First-principles data

compound & space group & method & result \\
\hline
ordered RbSe$_{0.5}$S$_{1.5}$ & C2/c & r2SCAN+rVV10 & energy above the convex hull 54 meV/atom; atomisation energy per atom 3.05 eV per atom; ρ 3.41 g/cm^3 \\
TiCuGaAl & Pmmm & PET-MAD-S 1.6 (machine-learned potential) & min. optical phonon freq. at Γ (imag. as negative) 133.1 cm-1 \\